DFT results

NaBiTe2 (space group R-3m) by GGA-PBEsol → volume of the conventional unit cell (hexagonal axes) 384.6 Å³, number of atoms in the cell 12